Computed values

V-W-Cr compound V₂WCr (Fm-3m); DFT (r2SCAN); hull distance 65 meV/atom; cohesive energy (E_coh) 5.18 eV/atom; DOS at EF 0.70 per eV per atom; bare Sommerfeld coefficient 6.60 mJ/(mol K²); theoretical density 10.25 g/cm3; formation enthalpy with spin-orbit coupling 0.027 eV/atom
Au-Ni compound Au₄Ni (I4/mmm); PBEsol+DMFT; linear specific heat coefficient γ 8.465 mJ/(mol K²)
Eu-Pt compound Eu₃Pt₂ (R-3); DFT (r2SCAN); hull distance 0.0 meV/atom; cohesive energy (E_coh) 4.53 eV/atom; DOS at EF 0.69 per eV per atom; bare Sommerfeld coefficient 8.15 mJ/(mol K²); theoretical density 10.44 g/cm3; formation enthalpy with spin-orbit coupling -0.923 eV/atom
Hf₄VN₄ (hafnium vanadium nitride) (I4/m); DFT (r2SCAN); hull distance 114 meV/atom; cohesive energy (E_coh) 7.10 eV/atom; DOS at EF 0.30 per eV per atom; bare Sommerfeld coefficient 6.30 mJ/(mol K²); theoretical density 12.34 g/cm3; formation enthalpy with spin-orbit coupling -1.618 eV/atom
Co-Au-Sn compound CoAu₂Sn₄ (C2/m); PBEsol+DMFT; linear specific heat coefficient γ 9.093 mJ/(mol K²)
Na₂AgAs (sodium silver arsenide) (Cmcm); DFT (r2SCAN); vibrational entropy S_vib at T = 50 K 22.8 J/(mol K); vibrational entropy S_vib at T = 100 K 63.6 J/(mol K); vibrational entropy S_vib at T = 200 K 122.4 J/(mol K); vibrational entropy S_vib at T = 298 K 160.4 J/(mol K); vibrational entropy S_vib at T = 600 K 228.8 J/(mol K); vibrational entropy S_vib at T = 1000 K 279.2 J/(mol K)
Sr-Y-Zn compound SrYZn₁₀ (Pmmm); DFT (r2SCAN); hull distance 12 meV/atom; cohesive energy (E_coh) 2.01 eV/atom; DOS at EF 0.31 per eV per atom; bare Sommerfeld coefficient 8.8 mJ/(mol K²); theoretical density 6.63 g/cm3
Sc-Ni-Ga compound Sc₁₂Ni₅Ga (Immm); DFT (r2SCAN); hull distance 3 meV/atom; cohesive energy (E_coh) 4.51 eV/atom; DOS at EF 0.91 per eV per atom; bare Sommerfeld coefficient 38.3 mJ/(mol K²); theoretical density 4.33 g/cm3
Sr2CuCrO3S (P4/nmm); DFT (r2SCAN); vibrational entropy S_vib at T = 50 K 17.6 J/(mol K); vibrational entropy S_vib at T = 100 K 62.4 J/(mol K); vibrational entropy S_vib at T = 200 K 146.4 J/(mol K); vibrational entropy S_vib at T = 298 K 210.4 J/(mol K); vibrational entropy S_vib at T = 600 K 337.6 J/(mol K); vibrational entropy S_vib at T = 1000 K 436.8 J/(mol K)
Ag-Au-Sn compound Ag₆AuSn (P-6m2); DFT (r2SCAN); hull distance 20 meV/atom; cohesive energy (E_coh) 3.00 eV/atom; DOS at EF 0.25 per eV per atom; bare Sommerfeld coefficient 4.72 mJ/(mol K²); theoretical density 11.09 g/cm3; formation enthalpy with spin-orbit coupling -0.012 eV/atom
Fe-Pd-Pt compound Fe₅Pd₅Pt₂ (C2/m); DFT (r2SCAN); hull distance 64 meV/atom; cohesive energy (E_coh) 4.75 eV/atom; DOS at EF 0.60 per eV per atom; bare Sommerfeld coefficient 16.9 mJ/(mol K²); theoretical density 11.76 g/cm3; formation enthalpy with spin-orbit coupling -0.147 eV/atom
NiPt9Sn2 (P4/mmm); DFT (r2SCAN); hull distance 31 meV/atom; cohesive energy (E_coh) 5.46 eV/atom; DOS at EF 0.62 per eV per atom; bare Sommerfeld coefficient 17.4 mJ/(mol K²); theoretical density 18.07 g/cm3; formation enthalpy with spin-orbit coupling -0.237 eV/atom